{"compound": "BaCaSe2", "space_group": "P63/mmc", "method": "WC", "unit cell volume [Å³]": 239.0, "number of formula units Z": 2}